compound  space group  method  remark  magnetic moment [μB/formula unit]
Ba2PdGe2Si  Pmm2  r2SCAN+rVV10  -  0.00
Fe2Ir3Sn  P-3m1  DFT (r2SCAN)  -  0.00
La2Ni3MnGe4  P-4m2  hybrid DFT (HSE06)  other calculations of this phase find no net moment  4.26
Ag2PtNi  P3m1  DFT-PBE  another spin order may be lower  0.82
Fe4CoSn2  R-3m  DFT-PBEsol  another spin order may be lower  9.75
Ca23PbGe4O32  Cmmm  hybrid DFT (HSE06)  -  0.00
Bi2SI  R-3m  rev-vdW-DF2  -  0.00
LaAsTe  Pnma  r2SCANh  -  0.00
Mg2Ta2W4Ru3  I4/mmm  DFT (r2SCAN)  -  0.00
Na2HgSiO4  Pc  DFT (r2SCAN)  -  0.00
HgZn3Sb8  P2_1  DFT (r2SCAN)  -  0.00
Pb2UO5  Immm  HSE06+D3  -  0.00
B2 TiCo  Pm-3m  DFT-PBEsol  -  0.76
Hg7Sb2  R-3m  r2SCAN+rVV10  -  0.00
ScHf3N4Te2  P-3m1  DFT-PBEsol  -  0.00
GeSb2Se4  R-3m  r2SCAN+D4  -  0.00